DFT results

When full-Heusler MnCo2Si is calculated with DFT-r2SCAN, the cell volume (16 atoms) is 174.1 Å³.

When Cr4AgCdSe8 [No. 216] is calculated with optPBE-vdW, the unit cell volume (56 atoms) is 1273 Å³.

When CaBGeP [No. 129] is calculated with MACE-MPA-0 (machine-learned potential), the conventional cell volume (Z = 2) is 148.6 Å³.

When LiO2Cl [No. 63] is calculated with DFT-PBEsol, the unit-cell volume (Z = 4) is 225.4 Å³ and the volume per atom is 14.09 Å³.

When CoPd3PtNi4 [No. 42] is calculated with EAM (force field), the unit-cell volume is 457.4 Å³ and the number of formula units Z is 4.

When Sc2Pd [No. 227] is calculated with DFT-r2SCAN, the volume of the conventional unit cell (96 atoms) is 1929 Å³.

We ran vdW-DF-cx on Ti2MoAlN2 [No. 44] and found that its unit cell volume (12 atoms) is 142.8 Å³.

We ran rVV10 on C3H6N8O [P21/c] and found that its volume of the conventional unit cell is 683.9 Å³ and its number of atoms in the cell is 72.

We ran PET-OMat-S (machine-learned potential) on Sc5Ga2N7 [R-3m] and found that its conventional cell volume (hexagonal axes) is 463.7 Å³ and its number of atoms in the cell is 42.

When Al15Ti8NbO40 [No. 6] is calculated with DFT-HSE06, the conventional cell volume (Z = 1) is 659.2 Å³.

We ran DFT-r2SCAN on Sc3Ru4Al [No. 229] and found that its unit cell volume (Z = 2) is 247.5 Å³.

We ran DFT-r2SCAN on Ca4Al6WO16 [No. 217] and found that its volume of the unit cell (54 atoms) is 820.8 Å³.